a TiTa5C4(100) slab in C2/m, monoclinic (outermost layer Ta2C, subsurface TiTaC2) was studied in r2SCAN meta-GGA, where its surface energy per unit area equals 2.40 J m-2.

a Rb2VO3(001) slab in Cmcm, orthorhombic was studied in r2SCAN meta-GGA (remark: may be polar), where its surface energy per unit area equals 1.11 J m-2.

Within r2SCAN meta-GGA, an ordered Mg0.5Hg0.5Se(101) slab in I-42d, tetragonal is found to have a surface energy per unit area of 0.44 J m-2.

Within r2SCAN meta-GGA, an YAl3C3(001) slab in Pbca, orthorhombic (remark: may be polar) is found to have a surface energy per unit area of 1.96 J m-2.

Within PET-OMat-S (machine-learned potential), the (010) surface of FePt3Cu2 in Cmmm (11.7 Å film) is found to have a surface energy per unit area of 1.91 J m-2.

a Bi3AsS6(10-1) slab in P2_1/m, monoclinic (outermost layer S, subsurface Bi) was studied in r2SCAN+rVV10, where its surface energy per unit area equals 0.31 J m-2.

The (001) surface of CdAsP in C2 was studied in r2SCAN+rVV10, where its surface energy per unit area equals 0.84 J m-2.

a NbMn(110) slab in Pm-3m, cubic (spin-unpolarized) was studied in r2SCAN meta-GGA, where its surface energy per unit area equals 2.95 J m-2.

Within r2SCAN meta-GGA, a SrGe(PO4)2(112) slab in C2/m, monoclinic is found to have a surface energy per unit area of 0.88 J m-2.

a Cs6TlPb5Br18(10-1) slab in P-1, triclinic was studied in r2SCAN+rVV10 (remark: may be polar), where its surface energy per unit area equals 0.26 J m-2.

an ordered Zr2Ge0.5Si0.5(001) slab in P4/mcc, tetragonal (outermost layer a half-occupied layer of GeSi, subsurface 4 Zr) was studied in r2SCAN meta-GGA, where its surface energy per unit area equals 2.05 J m-2.

a HfGeI6(11-26) slab in R3, rhombohedral was studied in r2SCAN meta-GGA, where its surface energy per unit area equals 0.09 J m-2.

a TlV3O8(102) slab in P2_1/m, monoclinic was studied in r2SCAN+U, where its surface energy per unit area equals 0.27 J m-2.

a Ca3Ga2Ge2(100) slab in Immm, orthorhombic (10.1-Å-thick slab) was studied in HSEsol (remark: doubtful: it includes the strain energy of another functional's geometry), where its surface energy per unit area equals 1.18 J m-2.

Within r2SCAN meta-GGA, the (321) surface of Ba4P2S in I-42d is found to have a surface energy per unit area of 0.59 J m-2.

Within r2SCAN meta-GGA, the (100) surface of PdCo2Ge2 in P4/mbm (10.2 Å film) (remark: doubtful) is found to have a surface energy per unit area of 1.50 J m-2.

Within r2SCAN+rVV10, the (0001) surface of Lu3MgAs3Te in P-3m1 is found to have a surface energy per unit area of 0.13 J m-2.

a Sc3GaO(10-10) slab in P6_3/mmc, hexagonal (5.3-Å-thick slab) was studied in DFT (PBEsol), where its surface energy per unit area equals 1.37 J m-2.

Within r2SCAN meta-GGA, an alumina(21-31) slab in R-3, rhombohedral is found to have a surface energy per unit area of 1.49 J m-2. Experimentally, Al2O3 (phase not stated) has a mean surface energy of 0.905 J/m² (face).

Within r2SCAN meta-GGA, a La7YTi8Sb8O48(10-11) slab in P312, trigonal is found to have a surface energy per unit area of 0.98 J m-2.

Within r2SCAN meta-GGA, an Ag2HgGeSe3S(101) slab in P1, triclinic is found to have a surface energy per unit area of 0.27 J m-2.

Within r2SCAN+rVV10, a LaBi2Te4I(01-18) slab in R3m, rhombohedral is found to have a surface energy per unit area of 0.48 J m-2.

a FeCo2B(011) slab in Pnma, orthorhombic was studied in r2SCAN meta-GGA, where its surface energy per unit area equals 2.67 J m-2.

Within r2SCAN meta-GGA, a ZnSc4Hf(AsO4)6(113) slab in Cm, monoclinic (remark: may be polar) is found to have a surface energy per unit area of 1.08 J m-2.

a Ti2WAl(111) slab in Fm-3m, cubic was studied in r2SCAN meta-GGA, where its surface energy per unit area equals 2.53 J m-2.

Within r2SCAN meta-GGA, an ordered Mg0.2Zn0.8Te(130) slab in I-4, tetragonal is found to have a surface energy per unit area of 0.39 J m-2.

a Pd5Ni(110) slab in P4/mmm, tetragonal (7.7-Å-thick slab) was studied in DFT (PBEsol), where its surface energy per unit area equals 1.97 J m-2.

Within PET-OMAD-S (machine-learned potential), the (11-20) surface of In4GaAsSb4 in R3m (6.7 Å film) is found to have a surface energy per unit area of 0.45 J m-2.

a Ba2MnB6O12(01-15) slab in R-3, rhombohedral (outermost layer O, subsurface O, O and B) was studied in r2SCAN+U, where its surface energy per unit area equals 0.43 J m-2.

Within DFT (PBEsol), a LiTiPt2(111) slab in Fm-3m, cubic is found to have a surface energy per unit area of 1.63 J m-2.

The (101) surface of CaFe4Al8 in I4/mmm was studied in r2SCAN meta-GGA, where its surface energy per unit area equals 1.70 J m-2.

Within BEEF-vdW, a TaRh2Al(110) slab in P4/mmm, tetragonal (8.1-Å-thick slab) (remark: doubtful: it includes the strain energy of another functional's geometry) is found to have a surface energy per unit area of 2.39 J m-2.